Calculated properties

r²SCAN+rVV10 run on Ga3Te4I (C2) finished: shear modulus = 16 GPa, E-modulus = 40 GPa
r2SCAN run on Ga₃Nb₄Ta (I4/mcm) finished: shear modulus = 89.5 GPa, E-modulus = 230 GPa, Poisson ratio (ν) = 0.29, mass density = 9.40 g/cm^3, incompressibility K = 179 GPa, universal anisotropy index A^U = 0.56
r2SCAN run on Zn₂RuSc₂ (I4/mmm) finished: shear modulus = 52.8 GPa, E-modulus = 135 GPa, Poisson ratio (ν) = 0.28, mass density = 6.30 g/cm^3, incompressibility K = 98.4 GPa, universal anisotropy index A^U = 0.83
r2SCAN run on LuMn2Ge2 (I4/mmm) finished: shear modulus = 52.8 GPa, E-modulus = 131 GPa, Poisson ratio (ν) = 0.24, mass density = 8.28 g/cm^3, incompressibility K = 81.3 GPa, universal anisotropy index A^U = 0.19
r²SCAN+rVV10 run on Bi2InS4Cl (C2/m) finished: shear modulus = 28.3 GPa, E-modulus = 71.3 GPa, Poisson ratio (ν) = 0.26, mass density = 6.23 g/cm^3, incompressibility K = 43.0 GPa, universal anisotropy index A^U = 1.1
r2SCAN run on vanadium beryllide (I4/mmm) finished: shear modulus = 154 GPa, E-modulus = 334 GPa
r2SCAN run on Rh₃Zr₂Ca (P4/mmm) finished: shear modulus = 43.1 GPa, E-modulus = 115 GPa, Poisson ratio (ν) = 0.33, mass density = 7.84 g/cm^3, incompressibility K = 113 GPa, universal anisotropy index A^U = 0.10
r²SCAN+rVV10 run on LiClO₄·3H₂O (P6₃mc) finished: shear modulus = 14.8 GPa, E-modulus = 37.4 GPa, Poisson ratio (ν) = 0.27, mass density = 2.05 g/cm^3, incompressibility K = 25.5 GPa, universal anisotropy index A^U = 0.43 [experiment: density = 1.89 g/cm³]
r²SCAN+rVV10 run on PtAcI (P3̄m1) finished: shear modulus = 10.6 GPa, E-modulus = 28.4 GPa, Poisson ratio (ν) = 0.34, mass density = 8.73 g/cm^3, incompressibility K = 26.5 GPa, universal anisotropy index A^U = 1.7
r2SCAN run on InCuZr (F4̄3m) finished: shear modulus = 64 GPa, E-modulus = 160 GPa
r2SCAN run on Ga₁₂CrDy₄ (Im3̄m) finished: shear modulus = 50.8 GPa, E-modulus = 126 GPa, Poisson ratio (ν) = 0.24, mass density = 8.07 g/cm^3, incompressibility K = 80.9 GPa, universal anisotropy index A^U = 0.01
r²SCAN+U run on Mn₅As₃O₁₂Cl (P6₃/m) finished: shear modulus = 38 GPa, E-modulus = 102 GPa
r2SCAN run on ZnInON (Pca21) finished: shear modulus = 47.3 GPa, E-modulus = 127 GPa, Poisson ratio (ν) = 0.35, mass density = 6.38 g/cm^3, incompressibility K = 137 GPa, universal anisotropy index A^U = 0.06
r²SCAN+rVV10 run on Sn₂CdAs₂ (R3̄m) finished: shear modulus = 27 GPa, E-modulus = 70 GPa
r²SCAN+rVV10 run on KCsGeS₃ (C2/m) finished: shear modulus = 9 GPa, E-modulus = 23 GPa
r2SCAN run on CdSb₂O₆ (P3̄1m) finished: shear modulus = 54.3 GPa, E-modulus = 143 GPa, Poisson ratio (ν) = 0.31, mass density = 6.49 g/cm^3, incompressibility K = 115 GPa, universal anisotropy index A^U = 0.86
r2SCAN run on K2ZnO2 (Ibam) finished: shear modulus = 14.5 GPa, E-modulus = 39.8 GPa, Poisson ratio (ν) = 0.37, mass density = 3.49 g/cm^3, incompressibility K = 51.5 GPa, universal anisotropy index A^U = 1.8 [experiment: density = 3.45 g/cm³ (single crystal, X-ray density)]
r2SCAN run on Al₄AgYGe₂ (R3̄m) finished: shear modulus = 50.8 GPa, E-modulus = 127 GPa, Poisson ratio (ν) = 0.25, mass density = 4.71 g/cm^3, incompressibility K = 85.2 GPa, universal anisotropy index A^U = 0.28
r2SCAN run on Zn₂₀Cu₂Zr (Fd3̄m) finished: shear modulus = 47.0 GPa, E-modulus = 123 GPa, Poisson ratio (ν) = 0.31, mass density = 7.73 g/cm^3, incompressibility K = 105 GPa, universal anisotropy index A^U = 0.32
r2SCAN run on MnNb₃ (Pm3̄n) finished: shear modulus = 84 GPa, E-modulus = 214 GPa
r2SCAN run on Ga₄YCa₂ (Immm) finished: shear modulus = 38.5 GPa, E-modulus = 92.9 GPa, Poisson ratio (ν) = 0.21, mass density = 4.47 g/cm^3, incompressibility K = 51.3 GPa, universal anisotropy index A^U = 0.36
r2SCAN run on Bi₄Cu₃La₃ (I4̄3d) finished: shear modulus = 44 GPa, E-modulus = 109 GPa
r2SCAN run on In₄PtYb (Cmcm) finished: shear modulus = 29.1 GPa, E-modulus = 76.8 GPa, Poisson ratio (ν) = 0.32, mass density = 9.86 g/cm^3, incompressibility K = 71.4 GPa, universal anisotropy index A^U = 1.1
r²SCAN+U run on V3(PO4)2 (Pmna) finished: shear modulus = 90 GPa, E-modulus = 226 GPa
r2SCAN run on Mg2NiRuGe2 (Ibam) finished: shear modulus = 45.0 GPa, E-modulus = 118 GPa, Poisson ratio (ν) = 0.31, mass density = 5.96 g/cm^3, incompressibility K = 101 GPa, universal anisotropy index A^U = 0.52
r²SCAN+rVV10 run on Ga₂SbOCl₇ (P2₁/m) finished: shear modulus = 6.4 GPa, E-modulus = 16.0 GPa, Poisson ratio (ν) = 0.25, mass density = 3.00 g/cm^3, incompressibility K = 10.2 GPa, universal anisotropy index A^U = 0.75
r2SCAN run on Y₃CSb (P4/mbm) finished: shear modulus = 53.1 GPa, E-modulus = 132 GPa, Poisson ratio (ν) = 0.24, mass density = 5.75 g/cm^3, incompressibility K = 85.4 GPa, universal anisotropy index A^U = 0.01
r²SCAN+rVV10 run on C14H20N2O (P-1) finished: shear modulus = 5.8 GPa, E-modulus = 15.2 GPa, Poisson ratio (ν) = 0.30, mass density = 1.37 g/cm^3, incompressibility K = 12.0 GPa, universal anisotropy index A^U = 1.9
r2SCAN run on IrFe₅Si₂ (P4̄m2) finished: shear modulus = 65 GPa
r²SCAN+rVV10 run on C6H12N2O8S3Zn (P21) finished: shear modulus = 11.8 GPa, E-modulus = 30.3 GPa, Poisson ratio (ν) = 0.28, mass density = 2.14 g/cm^3, incompressibility K = 22.4 GPa, universal anisotropy index A^U = 0.48
r2SCAN run on GaAc₂N₂ (Cmcm) finished: shear modulus = 56 GPa, E-modulus = 141 GPa
r2SCAN run on Hf₆CN₂ (P3̄1m) finished: shear modulus = 46 GPa, E-modulus = 127 GPa